Cr₃BO₆ (space group Pnma, orthorhombic) by r2SCAN+U → density 4.74 g/cm³, energy above competing phases 21 meV/atom
NiTi (space group P4/nmm, tetragonal) by DFT-r2SCAN → density of states within about 0.2 eV of the Fermi level 1.178 states/eV per atom, mean Fermi velocity 2.246 10⁵ m/s